Compound, Symmetry, System, Method, Remark, Result
Na2CuF4(10-2), P21/c, "Na-terminated, with F beneath", r2SCAN meta-GGA, -, sphere-integrated magnetic moment of the topmost copper atoms 0.75 μ_B
AgZn2AlSe4, I-42m, substitutional In on the Zn site, DD-RSH-CAM, further charges may be stable, (+/0) donor level above the valence band 2.69 eV; (+/0) donor level below the conduction band 0.14 eV; (0/-) acceptor level above the valence band 2.81 eV; (0/-) acceptor level below the conduction band 0.03 eV